[DFT-r2SCAN] KYbAsO4 (#148): unit cell volume (hexagonal axes, 42 atoms) = 751.8 Å³
[DFT-HSE06] CaMg2Se3 (#71): volume of the unit cell = 268.0 Å³, number of atoms in the cell = 12
[DFT-r2SCAN] Li2CuBi (Cmcm): unit cell volume = 319.1 Å³, number of formula units Z = 4, volume per atom = 19.94 Å³
[DFT-HSE06] ZrWSn2S8 (C2/m): volume of the unit cell = 565.0 Å³, number of atoms in the cell = 24, volume per atom = 23.54 Å³
[DFT-r2SCAN] In3Ga3As2P4 (#122): conventional cell volume = 1136 Å³, number of atoms in the cell = 48
[r2SCAN+U+rVV10] AgMnO2 (C2/m): cell volume = 99.28 Å³, number of formula units Z = 2, volume per atom = 12.41 Å³
[DFT-r2SCAN] La2Hf5O13 (#1): volume of the conventional unit cell (Z = 1) = 250.2 Å³, volume per atom = 12.51 Å³
[PET-OMat-S (machine-learned potential)] Mo3Fe3AlGe (#6): unit cell volume (8 atoms) = 111.2 Å³
[PET-MAD-S 1.6 (machine-learned potential)] niobium metal (#70): cell volume = 146.8 Å³, number of atoms in the cell = 8
[DFT-PBEsol] ZrV2 (#139): unit cell volume = 96.43 Å³, number of atoms in the cell = 6
[MACE-MPA-0 (machine-learned potential)] zirconium orthogermanate (#65): unit cell volume = 138.4 Å³, number of formula units Z = 2
[DFT-r2SCAN] Pd5PtAg2 (#71): conventional cell volume = 246.7 Å³, number of formula units Z = 2, volume per atom = 15.42 Å³
[DFT-PBEsol] Zr2Mo2C3 (#12): unit cell volume = 179.8 Å³, number of atoms in the cell = 14, volume per atom = 12.84 Å³
[r2SCAN+U] FrUI6 (#5): cell volume V = 884.6 Å³, number of formula units Z = 2
[PET-MAD-S 1.6+D3(BJ) (machine-learned potential)] Bi4Sb2S3 (#164): cell volume = 252.3 Å³, number of atoms in the cell = 9
[DFT-PBEsol] W4VN5 (I4/m): cell volume = 198.3 Å³, number of formula units Z = 2
[DFT-PBE] tetragonal indium(II) telluride: unit cell volume = 531.9 Å³, number of formula units Z = 8
[DFT-r2SCAN] Ba3Bi2 (#164): conventional cell volume = 235.0 Å³, number of formula units Z = 1
[r2SCAN+rVV10] CaMgSnTe3 (#156): cell volume = 180.7 Å³, number of atoms in the cell = 6
[DFT-r2SCAN] scandium orthovanadate (#13): unit cell volume = 122.5 Å³, number of atoms in the cell = 12
[r2SCANh] orthorhombic copper metagermanate (#51): cell volume = 120.7 Å³, number of formula units Z = 2
[DFT-PBE] LiGdSiO4 (#82): unit cell volume (Z = 2) = 161.4 Å³
[DFT-r2SCAN] WReCo2Si2 (#44): cell volume = 141.2 Å³, number of atoms in the cell = 12
[DFT-r2SCAN] Ca6HfS8 (Fm-3m): volume of the unit cell (Z = 4) = 1443 Å³
[r2SCAN0] V2CAs MAX phase: unit cell volume (Z = 2) = 91.12 Å³
[DFT-r2SCAN] ZnY2O4 (#227): cell volume (Z = 8) = 795.1 Å³
[DFT-r2SCAN] L12 MnNi3 (Pm-3m): unit cell volume (4 atoms) = 44.64 Å³
[r2SCAN+D3(BJ)-ATM] barium dioxide (#71): volume of the conventional unit cell = 108.8 Å³, number of atoms in the cell = 6
[DFT-PBE] Zn3MoN4 (#31): volume of the unit cell (Z = 2) = 199.0 Å³
[DFT-PBEsol] CsLuO2 (#194): unit-cell volume = 137.5 Å³, number of atoms in the cell = 8
[DFT-r2SCAN] Y2ZnP2Br2 (R3m): unit cell volume (hexagonal axes, 42 atoms) = 1158 Å³, volume per atom = 27.56 Å³
[PET-OMat-S (machine-learned potential)] Mn4NiC2As (P-6m2): unit-cell volume (Z = 1) = 87.61 Å³